Computed values

Crystal, Space group, Case, Theory, Remark, Result
MnZnSe2, R-3m, -, MACE-MPA-0 (machine-learned potential), not the ground state, lowest Γ-point phonon frequency excluding acoustic modes (imaginary reported as negative) 60.77 cm-1
ordered In0.4Al0.6As0.6P0.4, #160, at 3 GPa, DFT-PBEsol, -, lowest Γ-point phonon frequency excluding acoustic modes (imaginary reported as negative) 38.65 cm-1; mean clamped-ion dielectric constant 9.917; direction-averaged n(0) 3.149; signed birefringence (nε − nω) 0.034
MgSnBr6, #149, -, PBEsol+D3(BJ), -, lowest Γ-point phonon frequency excluding acoustic modes (imaginary reported as negative) 48.93 cm-1
La3RuSb, #221, -, DFT-PBEsol, -, lowest Γ-point phonon frequency excluding acoustic modes (imaginary reported as negative) 22.96 cm-1
Ga2Al5As2Sb5, #160, -, Hartree-Fock, -, lowest Γ-point phonon frequency excluding acoustic modes (imaginary reported as negative) 36.80 cm-1
InGa3AsBi3, #38, -, MACE-MPA-0 (machine-learned potential), -, lowest Γ-point phonon frequency excluding acoustic modes (imaginary reported as negative) 33.01 cm-1
SrFeRhP2, I-4m2, -, DFT-r2SCAN, -, lowest Γ-point phonon frequency excluding acoustic modes (imaginary reported as negative) 101.5 cm-1
CaIn2SnO6, #146, +0.75% biaxial strain in the (10-10) plane, DFT-r2SCAN, -, lowest Γ-point phonon frequency excluding acoustic modes (imaginary reported as negative) 133.8 cm-1; mean clamped-ion dielectric constant 4.072; direction-averaged n(0) 2.018